First-principles data

crystal; space group; case; method; remark; result
ordered Ti0.25Zr0.75Co; Pmmm, #47; -; DFT-r2SCAN; -; density of electronic states g(E) within roughly 0.2 eV on either side of the Fermi level 1.063 states/eV per atom
WMo2; Cmmm, #65; -; DFT (LDA); -; density of electronic states g(E) within roughly 0.2 eV on either side of the Fermi level 0.568 states/eV per atom
TaGe; Pnma, #62; -; WC; -; density of electronic states g(E) within roughly 0.2 eV on either side of the Fermi level 0.708 states/eV per atom
TiMoPt2Al4; Pmmm, #47; -; HSEsol; -; density of electronic states g(E) within roughly 0.2 eV on either side of the Fermi level 0.439 states/eV per atom
BaPdZn2; R3m, #160; -; DFT-PBEsol; -; "density of electronic states g(E) within roughly 0.2 eV on either side of the Fermi level 0.581 states/eV per atom; Fermi-surface average of vF 5.212 10⁵ m/s; G_Hill 18.52 GPa; VRH Young's modulus 49.64 GPa; C11 107.4 GPa; C12 56.76 GPa"
Al2W5; R-3m, #166; -; DFT (LDA); -; density of electronic states g(E) within roughly 0.2 eV on either side of the Fermi level 0.746 states/eV per atom
PuMn2Si2; I4/mmm; -; PBEsol+SOC; -; "density of electronic states g(E) within roughly 0.2 eV on either side of the Fermi level 1.431 states/eV per atom; maximum site-projected spin moment 4.256 μB; max. abs. orbital moment on a single atom 2.791 μB"
PdTaF6; Fm-3m, #225; at 2 GPa; DFT-PBEsol; doubtful: the average over energy may be far from the value at the Fermi level itself, and can even change the other way; density of electronic states g(E) within roughly 0.2 eV on either side of the Fermi level 0.965 states/eV per atom
Mn3CoNi4; P4/mmm; -3% biaxial strain in the (001) plane; DFT-r2SCAN; -; "density of electronic states g(E) within roughly 0.2 eV on either side of the Fermi level 0.574 states/eV per atom; DOS spin polarization near EF -42.97 %; maximum site-projected spin moment 3.450 μB"
TiNbCuAl3; R3m, #160; -; DFT-PBEsol; -; "density of electronic states g(E) within roughly 0.2 eV on either side of the Fermi level 0.630 states/eV per atom; G_Hill 109.0 GPa; VRH Young's modulus 261.3 GPa; C11 285.8 GPa; C12 61.61 GPa; C13 77.31 GPa"
Cd2HgO3; R-3m, #166; (10-10) face, 4.9 Å thick; r2SCAN+D4; -; density of electronic states g(E) within roughly 0.2 eV on either side of the Fermi level 0.213 states/eV per atom
HfV2Si6; C222, #21; -; optB88-vdW; -; density of electronic states g(E) within roughly 0.2 eV on either side of the Fermi level 0.320 states/eV per atom
L12 Cu3Zn; -; (111) face, 4.2 Å thick; AM05; doubtful: the k-mesh, or the interpolation on it, may be too coarse; density of electronic states g(E) within roughly 0.2 eV on either side of the Fermi level 0.342 states/eV per atom
MoNi3Zn2; P4/mmm, #123; -; DFT-HSE06; -; "density of electronic states g(E) within roughly 0.2 eV on either side of the Fermi level 0.425 states/eV per atom; G_Hill 86.13 GPa; VRH Young's modulus 223.2 GPa; C11 319.4 GPa; C12 100.6 GPa; C13 144.3 GPa"
Ta5Ru; C2/m, #12; (001)-plane biaxial strain: -1.5%; DFT-r2SCAN; -; "density of electronic states g(E) within roughly 0.2 eV on either side of the Fermi level 0.696 states/eV per atom; strain-induced change in total energy 9.117 meV per atom; direction-averaged in-plane stress σip (positive for tension) -5.522 GPa"
BaIrPb; P4/nmm, #129; -; optB86b-vdW; -; density of electronic states g(E) within roughly 0.2 eV on either side of the Fermi level 0.774 states/eV per atom
PtCoO2; R-3m, #166; -; MS-B86bl; -; density of electronic states g(E) within roughly 0.2 eV on either side of the Fermi level 0.138 states/eV per atom
Hf2VW3; P4/mmm, #123; -; DFT-r2SCAN; -; density of electronic states g(E) within roughly 0.2 eV on either side of the Fermi level 1.251 states/eV per atom
Pt2Ag; P-3m1, #164; (10-11) face, 13.6 Å thick; DFT-PBEsol; -; density of electronic states g(E) within roughly 0.2 eV on either side of the Fermi level 1.057 states/eV per atom
TaSi3C4; R3m; -; rev-vdW-DF2; -; density of electronic states g(E) within roughly 0.2 eV on either side of the Fermi level 0.331 states/eV per atom
VNi6Ge6; P6/mmm, #191; (10-11) face, 3.8 Å thick; DFT-PBEsol; -; "density of electronic states g(E) within roughly 0.2 eV on either side of the Fermi level 0.806 states/eV per atom; DOS spin polarization near EF -2.45 %; maximum site-projected spin moment 0.890 μB"
ZrTi2Se6; R-3; -; optB88-vdW+SOC; -; density of electronic states g(E) within roughly 0.2 eV on either side of the Fermi level 0.267 states/eV per atom
ZrNbC2; P-6m2, #187; at 5 GPa; DFT-HSE06; -; "density of electronic states g(E) within roughly 0.2 eV on either side of the Fermi level 0.397 states/eV per atom; Fermi-surface average of vF 5.847 10⁵ m/s"
NbIr2Al; Fm-3m, #225; -; DFT (LDA); -; "density of electronic states g(E) within roughly 0.2 eV on either side of the Fermi level 1.420 states/eV per atom; Fermi-surface average of vF 2.331 10⁵ m/s"